With r2SCAN meta-GGA, we obtain for TaNb3As2P2 (Cm) (+0.75% biaxial strain in the (001) plane) an E_strain of 1.615 meV atom⁻¹ and an avg. in-plane stress (+ = tension) of 2.171 GPa.